Compound; Symmetry; Method; Result
Cs5TaO4Cl2; Amm2; r2SCAN+rVV10; "Cl 3p orbital occupancy per atom 5.8; centroid of the occupied Cl 3p PDOS (E_VBM = 0) -1.13 eV"
Hf2TiIn; #123; r²SCAN; "In 5p orbital occupancy per atom 2.6; indium 5p band centre (filled states only, Fermi level at zero) -2.73 eV"
La2Ir3Si5; #72; r²SCAN; "La 5d orbital occupancy per atom 2.4; lanthanum 5d band centre (filled states only, Fermi level at zero) -3.09 eV; La 4f orbital occupancy per atom 0.2; lanthanum 4f band centre (filled states only, Fermi level at zero) -2.22 eV; Ir 5d orbital occupancy per atom 8.0; iridium 5d band centre (filled states only, Fermi level at zero) -3.39 eV"
Bi4Cu3V2O14; #2; r2SCAN+U; "Bi 6s orbital occupancy per atom 1.8; centroid of the occupied Bi 6s PDOS (E_VBM = 0) -8.41 eV; Bi 6p orbital occupancy per atom 1.3; centroid of the occupied Bi 6p PDOS (E_VBM = 0) -3.73 eV; Cu 3d orbital occupancy per atom 9.2; centroid of the occupied Cu 3d PDOS (E_VBM = 0) -3.49 eV"
RbKGa3; #139; r²SCAN; "Ga 4p orbital occupancy per atom 2.3; centroid of the occupied Ga 4p PDOS (E_VBM = 0) -2.70 eV"
SrNb4O8; Cm; r²SCAN; "Nb 4d orbital occupancy per atom 3.0; niobium 4d band centre (filled states only, Fermi level at zero) -5.33 eV; O 2p orbital occupancy per atom 4.9; oxygen 2p band centre (filled states only, Fermi level at zero) -6.02 eV"
PdAgAu6; #38; r²SCAN; "Pd 4d orbital occupancy per atom 9.5; palladium 4d band centre (filled states only, Fermi level at zero) -2.14 eV; Ag 4d orbital occupancy per atom 9.9; silver 4d band centre (filled states only, Fermi level at zero) -4.56 eV; Au 5d orbital occupancy per atom 9.8; gold 5d band centre (filled states only, Fermi level at zero) -4.19 eV"
LaPtSn3; #65; r²SCAN; "La 5d orbital occupancy per atom 2.2; lanthanum 5d band centre (filled states only, Fermi level at zero) -2.32 eV; La 4f orbital occupancy per atom 0.2; lanthanum 4f band centre (filled states only, Fermi level at zero) -1.73 eV; Pt 5d orbital occupancy per atom 9.0; platinum 5d band centre (filled states only, Fermi level at zero) -3.94 eV"